Formula  Space group  Method  Result
AlRhW$_2$  Pmm2, no. 25  PBEsol+DMFT  Sommerfeld coefficient 5.364 mJ/(mol K²)
Ga$_4$Ge$_3$MgSr$_2$  P$\bar{4}$m2, no. 115  r²SCAN  distance to the convex hull 139 meV atom⁻¹; cohesive energy per atom 3.16 eV per atom; electronic DOS g(E$_F$) 0.42 per eV per atom; bare Sommerfeld coefficient 10.0 mJ/(mol K²); D$_{calc}$ 5.16 g/cm^3
Al$_2$CuYb  R$\bar{3}$m, no. 166  r²SCAN  S$_{vib}$ at 50 K 14.4 J/(mol K); S$_{vib}$ at 100 K 45.2 J/(mol K); S$_{vib}$ at 200 K 96.0 J/(mol K); S$_{vib}$ at 298 K 131.6 J/(mol K); S$_{vib}$ at 600 K 198.4 J/(mol K); S$_{vib}$ at 1000 K 248.8 J/(mol K)
Ba$_3$O$_9$Rh$_2$  R$\bar{3}$c, no. 167  r²SCAN  S$_{vib}$ at 50 K 35 J/(mol K); S$_{vib}$ at 100 K 106 J/(mol K); S$_{vib}$ at 200 K 235 J/(mol K); S$_{vib}$ at 298 K 339 J/(mol K); S$_{vib}$ at 600 K 554 J/(mol K); S$_{vib}$ at 1000 K 727 J/(mol K)